F6MoPb in I4/m; PET-OMat-S (machine-learned potential); energy difference ΔE with respect to the R-3m phase -46.76 meV per atom